Crystal, Space group, Functional, Cell volume per atom [Å³ per atom]
monoclinic FeScAlCrTe6, P21/m, r2SCAN+rVV10, 30.2